First-principles data

- Sc4GeBiTe2 (P2/m, monoclinic): hybrid DFT (HSE06) heat of formation -1.1 eV per atom